r2SCAN+rVV10 gives Y2Pt2Te5 in R-3m a unit cell volume (hexagonal axes) of 776.2 Å³ and a number of formula units Z of 3.
r2SCAN predicts that PdIBr in P4<sub>1</sub>2<sub>1</sub>2 has a unit cell volume of 744.0 Å³ and a number of atoms in the cell of 24.